## Sn<sub>2</sub>Ti<sub>5</sub> (space group C2/m)
GGA-PBEsol results
bulk modulus: 123 GPa

## HfLaNbO<sub>6</sub> (space group P-31c)
SevenNet-l3i5+D3(BJ) (machine-learned potential) results
bulk modulus: 134 GPa

## GaO<sub>9</sub>P<sub>3</sub> (space group Cc)
r²SCAN results
bulk modulus: 70 GPa

## NbNiPt (space group C2/c)
r²SCAN results
bulk modulus: 237 GPa

## Co<sub>4</sub>Ni<sub>3</sub> (space group P6<sub>3</sub>/m)
r²SCAN results
bulk modulus: 224 GPa

## Ca<sub>8</sub>CuIn<sub>2</sub> (space group C2/m)
r²SCAN results
bulk modulus: 26 GPa

## S<sub>2</sub>SiY<sub>3</sub> (space group Immm)
r²SCAN results
bulk modulus: 84 GPa

## AuSc3O6 (space group P-1)
r²SCAN results
bulk modulus: 181 GPa